Calculated properties

With r²SCAN, we obtain for Co3 Ni1 Y4 (space group Pmm2) an Y 4d orbital occupancy per atom of 2.1, a barycentre of the filled part of the Y 4d band referenced to the Fermi energy of -1.85 eV, a Co 3d orbital occupancy per atom of 7.9, a barycentre of the filled part of the Co 3d band referenced to the Fermi energy of -2.06 eV, a Ni 3d orbital occupancy per atom of 8.9 and a barycentre of the filled part of the Ni 3d band referenced to the Fermi energy of -2.06 eV. With r²SCAN, we obtain for B1 C1 Cu1 Y1 (space group P4/nmm) a principal EFG component V<sub>zz</sub> at the B site of -2.21 ×10²¹ V/m², an EFG asymmetry parameter η at the B site of 0.00, a magnitude of e²qQ/h at the B site of 2.17 MHz, a highest zero-field quadrupole resonance frequency of the B nuclei of 1.08 MHz, a principal EFG component V<sub>zz</sub> at the C site of -3.41 ×10²¹ V/m² and an EFG asymmetry parameter η at the C site of 0.00. Calculations on K1 Lu1 P2 S6 (space group P-1) with HSE06 yield a computed band gap of 3.63 eV. Calculations on holmium pentaphosphide (space group P2<sub>1</sub>/m) with HSE06 yield an intrinsic Seebeck coefficient along the direction of highest electrical conductivity at room temperature of -353 μV K⁻¹, an intrinsic Seebeck coefficient along the direction of highest electrical conductivity at 600 K of -240 μV K⁻¹, an intrinsic Seebeck coefficient along the direction of highest electrical conductivity at 900 K of -206 μV K⁻¹, a zero-doping Seebeck coefficient at room temperature in the second most conductive principal direction of -596 μV K⁻¹, a zero-doping Seebeck coefficient at 600 K in the second most conductive principal direction of -396 μV K⁻¹ and a zero-doping Seebeck coefficient at 900 K in the second most conductive principal direction of -326 μV K⁻¹. Calculations on BaCdB2O5 (space group C2) with PBEsol yield a minimum optical phonon frequency ω<sub>min</sub> at the Γ point (imaginary modes negative) of 54.65 cm⁻¹, a direction-averaged optical dielectric constant of 3.234 and a directionally averaged long-wavelength refractive index of 1.798. With r²SCAN+U, we obtain for Ca2 O4 V1 (space group I-42d) a dν/dP of the highest-wavenumber mode of 2.8 cm-1/GPa, a Grüneisen parameter of the highest-frequency mode of 0.30, a γ<sub>min</sub> for phonon modes with ω ≥ 50 cm-1 of -2.7 and a bulk modulus B of 79 GPa. With r²SCAN, we obtain for NaVO3 (space group Cc) a low-frequency dielectric constant of 19.9. Measurements on NaVO3 (α, C2/c) find a static permittivity of 17 (single crystal, along Z). With r²SCAN, we obtain for Ba1 Cu1 O3 Y1 (space group Cmcm) a formation energy from the elements of -2.63 eV per atom. Calculations on ScAlN<sub>2</sub> (110) [wurtzite (10-10)] covered by Ge (110) with r²SCAN+rVV10 yield a W<sub>sep</sub> of 1.44 J/m^2, a minimum atom–atom distance between film and substrate of 1.97 Å and an interface dipole of 1.95 eV. Calculations on MgIn10Se10S6 (space group Cm) with r²SCAN yield an average volume per atom of 25.8 Å^3/atom. Calculations on Ir1 La2 Sr1 (space group R-3m) with r²SCAN yield an imaginary dielectric function ε<sub>2</sub> (interband only) at 0.5 eV of 55, an imaginary dielectric function ε<sub>2</sub> (interband only) at 0.75 eV of 49, an imaginary dielectric function ε<sub>2</sub> (interband only) at 1 eV of 32, an imaginary dielectric function ε<sub>2</sub> (interband only) at 1.25 eV of 23, an imaginary dielectric function ε<sub>2</sub> (interband only) at 1.5 eV of 17 and an imaginary dielectric function ε<sub>2</sub> (interband only) at 2 eV of 6.4. Calculations on Ag1 Ba4 Pt3 (space group Pmm2) with r²SCAN yield an imaginary dielectric function ε<sub>2</sub> (interband only) at 3 eV of 12 and an imaginary dielectric function ε<sub>2</sub> (interband only) at 5 eV of 4.1. Calculations on Mn1 Nb1 Zn4 (space group F-43m) (in the TiNbZn<sub>4</sub> lattice) with SCAN yield a computed band gap of 0.00 eV. With r²SCAN, we obtain for As4 Co3 Cr1 (space group Pm) a Co–As nearest-neighbor distance of 2.34 Å and a Cr–As nearest-neighbor distance of 2.43 Å. With HSE06 with spin–orbit coupling, we obtain for holes in hafnium diphosphide (space group Pnma) a thermopower at 600 K for a doping level of 1e+18 cm⁻³ of 2 μV K⁻¹, a thermopower at 600 K for a doping level of 1e+19 cm⁻³ of 2 μV K⁻¹, a thermopower at 600 K for a doping level of 1e+20 cm⁻³ of 3 μV K⁻¹ and a thermopower at 600 K for a doping level of 1e+21 cm⁻³ of 14 μV K⁻¹. With r²SCAN, we obtain for Al2 In1 P2 Sb1 (space group Cm) an average distance d<sub>avg</sub> from Al to the 4 nearest atoms of 2.492 Å. With MACE-MPA-0 (machine-learned potential), we obtain for Mn4 S1 Se1 Te3 Zn1 (space group Cm) (remark: not the ground state) a G<sub>Hill</sub> of 15.59 GPa, a Young's modulus (Voigt–Reuss–Hill average) of 41.61 GPa, a Poisson's ratio ν<sub>H</sub> in the Hill approximation of 0.335, an aggregate compressional wave velocity V<sub>P</sub> of 3.731 km s⁻¹, a transverse sound velocity v<sub>t</sub> of the polycrystalline aggregate of 1.859 km s⁻¹ and a Debye temperature from elastic wave velocities of 202.9 K. Calculations on NiF<sub>2</sub> (110) grown on MgF<sub>2</sub> (110) with r²SCAN+rVV10 with HSE06 band edges yield a VBM of the film relative to the substrate of 2.12 eV and a CBM of the film relative to the substrate of -1.53 eV. With r²SCAN, we obtain for Al8 La3 Mg3 (space group Immm) a real relative permittivity (n² − k²) at 633 nm of -1.5 and an optical dielectric constant (imaginary part, 633 nm) of 28. With r²SCAN with HSE06 band edges, we obtain for Ti on Ta's site in M'-YTaO4 (space group P2/c) (remark: further charges may be stable) an E(1−/2−) - E<sub>VBM</sub> of 5.31 eV and an E<sub>CBM</sub> - E(1−/2−) of 0.37 eV. With r²SCAN with HSE06 band edges, we obtain for F on O's site in BaNiO2 (space group Cmcm) an E(1+/0) - E<sub>VBM</sub> of 1.33 eV, an E<sub>CBM</sub> - E(1+/0) of 1.35 eV, an E(0/1−) - E<sub>VBM</sub> of 1.46 eV and an E<sub>CBM</sub> - E(0/1−) of 1.22 eV. With r²SCAN+U, we obtain for LaCrReO6 (space group P-31c) an E_above_hull of 42 meV atom⁻¹, a density of 6.61 g cm⁻³ and a SOC-corrected formation energy of -2.565 eV per atom. With isotropic Eliashberg theory in r²SCAN, we obtain for InAs2Se2 (space group R-3m) (spin-orbit: if heavy) a T<sub>c</sub> (isotropic Migdal–Eliashberg) of 1.2 K. With r²SCAN, we obtain for Ac1 Ag1 O1 S1 (space group P4/nmm) a minimum optical phonon frequency ω<sub>min</sub> at the Γ point (imaginary modes negative) of 36.79 cm⁻¹. Calculations on N9 Sb1 (space group R-3) (under 2 GPa pressure) with G0W0+BSE yield a binding energy E<sub>bind</sub> of the lowest momentum-direct exciton of 0.811 eV and a refractive index at 589 nm including excitonic effects of 2.153. With r²SCAN, we obtain for Mn1 Pd8 Zn2 (space group C2/m) a second-order elastic constant C<sub>11</sub> of 251 GPa, a second-order elastic constant C<sub>12</sub> of 141 GPa, a second-order elastic constant C<sub>13</sub> of 100 GPa, a second-order elastic constant C<sub>22</sub> of 208 GPa, a second-order elastic constant C<sub>23</sub> of 141 GPa and a second-order elastic constant C<sub>33</sub> of 253 GPa. Calculations on holes in Bi2 Cl1 Ho1 O4 (space group P4/mmm) with r²SCAN with spin–orbit coupling yield a peak τ-scaled power factor σS²/τ at room temperature under the constraint abs(S) ≥ 100 μV K⁻¹ of 11 ×10¹⁰ W/(m K² s). Calculations on MoReS2Te2 (space group Cm) with HSE12s yield a computed band gap of 0.00 eV. With PET-MAD-S 1.6 (machine-learned potential), we obtain for Al1 In4 P1 Sb4 (space group R3m) an average volume per atom of 31.9 Å^3/atom. With r²SCAN+rVV10, we obtain for Li<sub>3</sub>NbO<sub>4</sub> (100) covered by Au (110), coincidence cell 3 a minimum atom–atom distance between film and substrate of 2.43 Å and an interface dipole of 0.989 eV. Calculations on La6MgRu2 (space group C2/m) with r²SCAN yield a La 5d orbital occupancy per atom of 2.4, a barycentre of the filled part of the La 5d band referenced to the Fermi energy of -1.48 eV, a La 4f orbital occupancy per atom of 0.2, a barycentre of the filled part of the La 4f band referenced to the Fermi energy of -1.46 eV, a Ru 4d orbital occupancy per atom of 7.2 and a barycentre of the filled part of the Ru 4d band referenced to the Fermi energy of -2.14 eV. With vdW-DF2, we obtain for Pb3CdSSe3 (space group P4mm) (-0.5% biaxial strain in the (001) plane) an average volume per atom of 30.3 Å^3/atom.